Formula  Space group  Method  Remark  Total magnetic moment [μB/formula unit]
K4Ni(N3)6·2H2O  P-1  r2SCAN  -  0.00
Ta2FeCoPd4  Cmmm  HSE06  another spin order may be lower  4.57
FOSb  Ibam  PBE  -  0.00
Ca2CuAgCoO2S2  I-4m2  PBEsol+SOC  another spin order may be lower  1.82
GaMn2Ta  P4/mmm  PBEsol+SOC  -  2.14
Rb2MnCl4Br2  I4/mmm  RS-DDH  another spin order may be lower  3.00
Ca2O6OsV  P21/c  r2SCAN+U  -  1.0
Mn2SSe  P4mm  PBE+D3(BJ)  other calculations of this phase find no net moment  2.71